{"compound": "L12 TiZn3", "space_group": "Pm-3m", "method": "DFT (PBEsol)", "mean linear thermal expansion coefficient at 300 K [10⁻⁶/K]": 13.85, "mean Grüneisen parameter at 300 K": 1.710, "heat capacity at constant pressure at 300 K [J/(mol K)]": 98.36, "entropy at 298.15 K [J/(mol K)]": 133.92}